Computed values

r2SCAN+D4 predicts that AgAl3 in P4/nmm, No. 129 has a volume of the unit cell (8 atoms) of 128.5 Å³. MACE-MPA-0 (machine-learned potential) predicts that YUO4 in P4/mmm, No. 123 has a volume of the conventional unit cell of 77.57 Å³, a number of formula units Z of 1 and a volume per atom of 12.93 Å³. GFN1-xTB (tight binding) predicts that hexagonal-diamond Ge in P63/mmc has a conventional cell volume of 97.35 Å³ and a number of atoms in the cell of 4. r2SCAN+rVV10 predicts that SrCuSbOS2 in P21/m, No. 11 has a volume of the conventional unit cell (12 atoms) of 226.7 Å³. GGA-PBE gives Li2CuSiP in R3m, No. 160 a volume of the conventional unit cell (hexagonal axes) of 224.7 Å³ and a number of atoms in the cell of 15. GGA-PBEsol gives CdHg2Mg2S4Se in Imm2, No. 44 a unit-cell volume of 396.9 Å³, a number of formula units Z of 2 and a volume per atom of 19.84 Å³. r2SCAN+rVV10 gives CuInGeS4 in I-4, No. 82 a unit cell volume of 296.8 Å³ and a number of formula units Z of 2. PET-OMat-S (machine-learned potential) predicts that MoMn3B4 in Pm, No. 6 has a unit-cell volume of 71.89 Å³ and a number of formula units Z of 1. r2SCAN meta-GGA gives CaAu5 in F-43m, No. 216 a unit cell volume (Z = 4) of 473.3 Å³. MACE-MPA-0+D3(BJ) (machine-learned potential) gives LaBiAl2O6 in R32, No. 155 a conventional cell volume (hexagonal axes) of 329.2 Å³ and a number of formula units Z of 3. DFT-LDA predicts that Al4As3N in P-43m, No. 215 has a unit cell volume (8 atoms) of 148.1 Å³. PET-OMat-S (machine-learned potential) gives orthorhombic YBa2Cu3O7 a unit-cell volume (Z = 1) of 178.0 Å³ and a volume per atom of 13.69 Å³. r2SCAN meta-GGA gives Ba5Al4SnO13 in P63/mmc, No. 194 a unit cell volume of 648.1 Å³ and a number of atoms in the cell of 46. HSE12s gives TiIr2Ga in I4/mmm, No. 139 a unit cell volume of 112.8 Å³ and a number of formula units Z of 2. r2SCAN meta-GGA gives Cs3AgO2 in Ibam, No. 72 a cell volume V (Z = 4) of 703.2 Å³. r2SCAN meta-GGA gives Rb2RhH5 in Fmm2, No. 42 a conventional cell volume (32 atoms) of 647.7 Å³. PET-OMat-S (machine-learned potential) gives TiVO4 in Cmmm, No. 65 a unit cell volume of 126.1 Å³ and a number of atoms in the cell of 12. GGA-PBEsol predicts that PdSe in P42/m, No. 84 has a conventional cell volume (Z = 8) of 311.8 Å³ and a volume per atom of 19.49 Å³. r2SCAN meta-GGA gives Ca2HfS4 in Pbam a unit cell volume of 317.0 Å³ and a number of atoms in the cell of 14. DFT-LDA predicts that CoAgSb2 in P-3m1, No. 164 has a unit cell volume (Z = 1) of 75.87 Å³ and a volume per atom of 18.97 Å³. r2SCAN meta-GGA gives Ti3Ru2RhAs3 in Amm2, No. 38 a unit cell volume of 269.1 Å³, a number of formula units Z of 2 and a volume per atom of 14.95 Å³. r2SCAN+rVV10 gives LaScSb in I4/mmm, No. 139 a unit cell volume (Z = 4) of 343.7 Å³. GGA-PBEsol predicts that pyrite FeS2 in Pa-3 has a unit cell volume (Z = 4) of 151.3 Å³. GGA-PBEsol predicts that AlBNAs in R3m, No. 160 has a volume of the conventional unit cell (hexagonal axes, 24 atoms) of 301.1 Å³ and a volume per atom of 12.55 Å³. r2SCAN meta-GGA gives Sr2CeIrO6 in P21/c, No. 14 a unit cell volume (Z = 2) of 282.4 Å³ and a volume per atom of 14.12 Å³. HSE06 hybrid DFT gives Sr6TiO8 in Fm-3m, No. 225 a volume of the conventional unit cell of 1008 Å³ and a number of atoms in the cell of 60. GGA-PBEsol predicts that β-ThSi2 has a unit cell volume of 59.73 Å³ and a number of atoms in the cell of 3. SevenNet-0 (machine-learned potential) gives B1 BaS a unit cell volume (Z = 4) of 269.8 Å³. PET-OMat-S (machine-learned potential) predicts that CSi4 in R-3m, No. 166 has a volume of the conventional unit cell (hexagonal axes, Z = 6) of 482.3 Å³. r2SCAN meta-GGA gives AuAg4 in I4/m, No. 87 a unit cell volume (Z = 2) of 173.6 Å³. PBE+D3(BJ) gives SnMgO2 in P4mm a cell volume V of 68.75 Å³ and a number of atoms in the cell of 4. GGA-PBE predicts that Rb3ScBr4Cl2 in C2/c, No. 15 has a unit cell volume (40 atoms) of 1673 Å³.